DFT results

Within PBE, CdZnSSe (R3m) is found to have a conventional cell volume (hexagonal axes) of 296.0 Å³, a number of atoms in the cell of 12 and a volume per atom of 24.67 Å³.